According to r2SCAN, orthorhombic Cu₃Mg (Pmmn, #59) has an E_f of 0.0 eV/atom.
At the r²SCAN+rVV10 level, CsHg3Cl5 (Cmcm) shows an E_f of -1.1 eV/atom.